DFT results

compound & space group & theory & result \\
\hline
In3GaSbAs3 & R3m & HSE06 & cell volume V (hexagonal axes, 24 atoms) 686.5 Å³ \\
orthorhombic VZrN2Cl & F222 & PBEsol & cell volume V (20 atoms) 301.0 Å³ \\
orthorhombic La2Al3Ge4 (lanthanum aluminum germanide) & Cmce & r²SCAN & cell volume V 749.9 Å³; number of atoms in the cell 36 \\
tetragonal ZrVSi (zirconium vanadium silicide) & I4/mmm & r²SCAN & cell volume V 197.5 Å³; number of atoms in the cell 12; volume per atom 16.46 Å³ \\
tetragonal CdSnP2 (cadmium tin phosphide) & P-4m2 & BLYP & cell volume V (Z = 1) 112.5 Å³ \\
tetragonal TaNb2Ge2 (tantalum niobium germanide) & P4/mbm & PET-MAD-S 1.6 (machine-learned potential) & cell volume V 165.6 Å³; number of atoms in the cell 10 \\
rhombohedral CoAg intermetallic & R-3m & PET-OMat-S (machine-learned potential) & cell volume V (hexagonal axes, 6 atoms) 87.01 Å³ \\
cubic Cs2NaLaF6 (cesium sodium lanthanum fluoride) & Fm-3m & PET-MAD-S 1.6 (machine-learned potential) & cell volume V 786.9 Å³; number of atoms in the cell 40 \\